Computed values

In2Si2O7(110) covered by hexagonal MoS2(0001) by r2SCAN+rVV10 with HSE06 band edges -> valence band offset Ev(MoS2) − Ev(In2Si2O7) 2.81 eV, conduction band offset Ec(MoS2) − Ec(In2Si2O7) -0.523 eV